Crystal & Space group & Method & Result \\
\hline
Hf$_{4}$AuSi$_{4}$ & C2/m, No. 12 & DFT-r2SCAN & electrons per atom (filled shells, Hf 5d) 3.3; band centre from the Fermi level (filled shells, Hf 5d) -2.58 eV; electrons per atom (filled shells, Au 5d) 9.4; band centre from the Fermi level (filled shells, Au 5d) -6.18 eV; electrons per atom (filled shells, Si 3p) 3.0; band centre from the Fermi level (filled shells, Si 3p) -4.19 eV \\
C$_{16}$H$_{17}$NO$_{4}$ & P2$_{1}$, No. 4 & r²SCAN+rVV10 & electrons per atom (filled shells, C 2p) 2.8; band centre from the valence band top (filled shells, C 2p) -4.38 eV; electrons per atom (filled shells, H 1s) 0.6; band centre from the valence band top (filled shells, H 1s) -5.59 eV; electrons per atom (filled shells, O 2p) 4.7; band centre from the valence band top (filled shells, O 2p) -3.20 eV \\